{"compound": "intermetallic Pt6Cu2Zn", "space_group": "No. 69", "method": "HSE12s", "unit cell volume [Å³]": 512.5, "number of formula units Z": 4}
{"compound": "cesium hexafluorohafnate", "space_group": "No. 63", "method": "r²SCAN", "unit-cell volume (Z = 4) [Å³]": 637.9}